Computed values

r2SCAN+rVV10 predicts that Cs₃NdBi₂Te₆ (space group C2/m) (remark: 4f levels left out) has an E above hull of 6 meV per atom, a volumetric mass density of 5.86 g/cc and a formation energy per atom including spin-orbit coupling of -1.008 eV/atom.
r2SCAN meta-GGA predicts that morinite (NaCa₂Al₂(PO₄)₂(OH)F₄·2H₂O) (at 600 K) has a phonon frequency at 50% of cumulative κ_lat (grain size 100 nm) of 70 cm-1 and a phonon frequency at 90% of cumulative κ_lat (grain size 100 nm) of 249 cm-1.
HSE06 hybrid DFT predicts that TaRuCoZn(110) surface (space group F-43m) (8.5 Å film) (remark: doubtful: it includes the strain energy of another functional's geometry) has a specific surface energy of 2.88 J/m^2.
r2SCAN meta-GGA predicts that Ca2Au3Zn4In (space group P-4m2) has a density of states at the Fermi energy of 0.45 per eV per atom.
r2SCAN+U gives PbMnIrO6 (space group P-31c) a magnetization M of 0.00 μB/atom.
evGW0 predicts that InGaTe₃ (space group Cc) has a calculated VBM–CBM gap of 1.73 eV.
HSE06 hybrid DFT gives TlCuTcF₆ (space group P312) a calculated minimum vertical gap between the valence and conduction bands of 1.85 eV.
r2SCAN meta-GGA predicts that VB₃ (space group R-3m) (+1.6% uniaxial strain along [1-100], other dimensions held) has a mean density of states in a window of roughly ±0.2 eV centred on EF of 0.159 states/eV per atom, a strain energy of 3.399 meV per atom and a longitudinal stress in uniaxial tension (+) or compression (−) of 8.894 GPa.
r2SCAN meta-GGA gives ThNb₃O₆(11-20) surface (space group P6₃22) a workfunction of 3.37 eV.
r2SCAN meta-GGA gives NaTlAg₃Bi₃Cr₁₆O₅₆ (space group I4) a volume per atom of 14.6 A^3/atom.
r2SCAN meta-GGA gives Ca₂Pd₇ (space group R-3m) a Ca 3d PDOS at EF (states/eV/Ca atom) of 0.11 and a Pd 4d PDOS at EF (states/eV/Pd atom) of 0.85.
PBE0 gives Ca₁₆BiSi₇O₃₁F (space group Pm) a volumetric mass density of 3.29 g/cc and an E_compound − E_competing phases of 26 meV per atom.
HSE06 hybrid DFT gives TlRaIO6 (space group P312) a calculated VBM–CBM gap of 3.13 eV.
HSE06 hybrid DFT predicts that N on Ge's site next to Sb on Ge's site in diamond-cubic Ge (space group Fd-3m) has an association energy for Fermi level at the valence band maximum (positive = bound) of 0.39 eV, an association energy for Fermi level in the middle of the gap (positive = bound) of 1.08 eV, an association energy for Fermi level at the conduction band minimum (positive = bound) of 1.08 eV and an association energy for neutral pair from neutral constituents (positive = bound) of 1.45 eV.
HSE06+SOC predicts that conduction electrons in SrTiTeO₆ (space group P312) has a Seebeck coefficient α for a doping density of 1e+18/cm³ at 600 K of -590 μV K⁻¹, a Seebeck coefficient α for a doping density of 1e+19/cm³ at 600 K of -392 μV K⁻¹, a Seebeck coefficient α for a doping density of 1e+20/cm³ at 600 K of -206 μV K⁻¹ and a Seebeck coefficient α for a doping density of 1e+21/cm³ at 600 K of -67 μV K⁻¹.
HSE06 hybrid DFT predicts that a neutral vacant Ti site in TiRhP (space group P31m) (27-atom cell) has a mean density of states in a window of roughly ±0.4 eV centred on EF of 0.509 states/eV per atom.
r2SCAN meta-GGA predicts that MnAmSe3 (space group Cmcm) has a plasma frequency of 1.68 eV, a square root of the mean-square Fermi velocity of 1.81 ×10⁵ m/s, a figure of merit ρ0λ of 34.9 ×10⁻¹⁶ Ω m², an ωp,min of 1.57 eV, an ωp,max of 1.76 eV and a ρ × λ (best axis) of 31.8 ×10⁻¹⁶ Ω m².
r2SCAN meta-GGA predicts that ordered CsK₀.₅Rb₀.₅S₃ (space group Cm) has a calculated VBM–CBM gap of 1.74 eV.
r2SCAN meta-GGA predicts that NaAlMo₂O₈ (sodium aluminum molybdate) (space group C2/c) (at 300 K) has an upper cut-off frequency enclosing 50% of the integrated spectral thermal conductivity κ(ω) of 68 cm-1 and an upper cut-off frequency enclosing 90% of the integrated spectral thermal conductivity κ(ω) of 338 cm-1.
r2SCAN+rVV10 gives P63/mmc BN(0001) on R-3c IrF3(0001) a work of separation per unit area of 0.564 J/m^2, a minimum distance across the interface d_min of 2.23 angstrom and an interfacial dipole shift of -2.11 eV.
r2SCAN+rVV10 predicts that substitutional Mn on the Ge site in beta-molybdenum digermanide (1 in 18) has a substitutional energy of 0.53 eV.
rev-vdW-DF2 gives In substituting for Si in Ge5Si (space group P31m) (1 in 6) (remark: doubtful) a substitutional energy of 0.54 eV.
DFT (PBEsol) predicts that ordered Sc₀.₅In₀.₂₅Al₀.₂₅N (space group Cmmm) has a hole effective mass (harmonic mean over directions) of 0.299 m_e, an arithmetic mean of the Voigt and Reuss shear moduli of 144.6 GPa, an aggregate Young's modulus Y (VRH) of 352.6 GPa, a Poisson's ratio (Hill) of 0.219 and a vL (polycrystal) of 8.535 km s⁻¹.
r2SCAN meta-GGA predicts that Pd2CuAu (space group R3m) has a Pd 4d PDOS at EF (states/eV/Pd atom) of 0.76, a Cu 3d PDOS at EF (states/eV/Cu atom) of 0.16 and an Au 5d PDOS at EF (states/eV/Au atom) of 0.068.
PET-MAD-S 1.6 (machine-learned potential) gives MgSn₂Sb₂ (space group Cmc2₁) a formation energy from the elements of -0.02 eV/atom.
r2SCAN meta-GGA gives NbVAl₂Si₂ (space group C2) a largest local moment of 0.89 μB, a magnetization of 0.00 T, an unsigned degree of spin polarisation at EF of 0.00 % and a ferromagnetic stabilization energy relative to the lowest competing magnetic order of -16 meV per magnetic atom.
HSE06 hybrid DFT predicts that RuRh₂NiAl₄(110) surface (space group P4mm) (4.2 Å film) (remark: doubtful: it includes the strain energy of another functional's geometry) has a specific surface energy of 2.30 J/m^2.
r2SCAN+rVV10 predicts that C₇H₆N₄S (space group P-1) has a mh at 18° to the (001) plane normal of 2.9 m_e, a hole effective mass along a direction 9° from [1−10] of 5.8 m_e and a hole eff. mass (29° from a) of 30 m_e.
r2SCAN meta-GGA predicts that Ca₂YHfP₄ (space group P2/m) has an average Bader volume of Ca of 13.5 Å^3, an average Bader volume of Y of 14.6 Å^3, an average Bader volume of Hf of 13.8 Å^3 and an average Bader volume of P of 30.9 Å^3.
r2SCAN meta-GGA predicts that Ca₃Cu₇Al₂ (space group R-3m) has a real part of the dielectric function at 633 nm of -10 and an imaginary part of the dielectric function at 633 nm of 10.
r2SCAN+rVV10 predicts that TaN (11-20) [P-6m2] on top of ZrO₂ (210) [Pca2₁] (remark: this method failed a lab check: work of separation) has a work of separation per unit area of 2.23 J/m^2.
r2SCAN meta-GGA predicts that Lu₂ZrO₅ (space group Cmcm) has a position of the strongest Raman peak of 581 cm-1, a strongest Raman peak area as % of total spectral area of 17, a scattering efficiency per unit path length and solid angle of the strongest Raman peak of 61 ×10⁻⁹ per cm per sr, a total Raman efficiency S_tot of 350 ×10⁻⁹ per cm per sr and an average electronic contribution to the dielectric constant of 3.71.